Computed values

Crystal; Space group; Functional; Result
NiZr₂Y; No. 99; MS-PBEl; "conventional cell volume 87.22 Å³; number of atoms in the cell 4"
Pb3Hg2SeTe4; R-3m; DFT-LDA; conventional cell volume (hexagonal axes, 30 atoms) 862.7 Å³
Zn₃Ir₄RuMg₂Y₂; No. 6; r²SCAN; conventional cell volume (Z = 1) 201.8 Å³
Cd₃K₂Te₄; No. 62; r2SCAN+rVV10; "conventional cell volume 1247 Å³; number of formula units Z 4"
ZnNa₄PCl₃; No. 194; r2SCAN+rVV10; "conventional cell volume 379.6 Å³; number of formula units Z 2"
orthorhombic perovskite MgNaH₃; -; r²SCAN; conventional cell volume (Z = 4) 219.4 Å³
Ni₆FeMn; No. 123; DFT-LDA; "conventional cell volume (Z = 1) 82.52 Å³; volume per atom 10.31 Å³"
PbAuCsTe₂; No. 67; HSE; conventional cell volume (20 atoms) 841.9 Å³